Simulation summary

A15 Mo3Ga (space group Pm-3n) / r2SCAN / unit cell volume (Z = 2) 120.9 Å³
Sb₂Se (space group P3̄m1) / rev-vdW-DF2 / unit cell volume 261.3 Å³ / number of formula units Z 3
K₂SbB₃O₈ (space group P2₁/c) / r2SCAN / unit cell volume (56 atoms) 700.0 Å³
Y3Re2O10 (space group C2/m) / r2SCAN / unit cell volume (30 atoms) 359.4 Å³
lithium barium silicide (LiBa₂Si₃) (space group Fddd) / r2SCAN / unit cell volume (Z = 16) 2596 Å³
calcium titanium tin oxide (Ca₂TiSnO₆) (space group Pmm2) / PBE / unit cell volume 130.7 Å³ / number of formula units Z 1 / volume per atom 13.07 Å³
intermetallic La₂Zn₃Hg₅ (space group C2) / r2SCAN / unit cell volume 467.7 Å³ / number of atoms in the cell 20
Ni₄GeSi (space group P6̄m2) / PBE / unit cell volume 69.60 Å³ / number of atoms in the cell 6
B₂NP (space group P3̄m1) / r2SCAN+rVV10 / unit cell volume (4 atoms) 30.97 Å³
Y2Hf3 (space group Pbcm) / r2SCAN / unit cell volume 1078 Å³ / number of atoms in the cell 40 / volume per atom 26.96 Å³
intermetallic Ta₂Co (space group I4/mcm) / EAM (force field) / unit cell volume (Z = 4) 188.8 Å³
intermetallic Fe₃Co₃Pt₂ (space group Pmmm) / PET-OMat-S (machine-learned potential) / unit cell volume (8 atoms) 100.5 Å³
aluminum gallium selenide (AlGaSe₂) (space group Cm) / SevenNet-l3i5+D3(BJ) (machine-learned potential) / unit cell volume 596.1 Å³ / number of atoms in the cell 24 / volume per atom 24.84 Å³
intermetallic Ta₂NbPt (space group P4/mmm) / PBEsol / unit cell volume (Z = 1) 67.10 Å³
intermetallic Au₂ZnIn₃ (space group Pn3̄m) / PBEsol / unit cell volume 262.5 Å³ / number of atoms in the cell 12 / volume per atom 21.88 Å³
CuGaTeS (space group Cc) / r2SCAN+rVV10 / unit cell volume (16 atoms) 356.8 Å³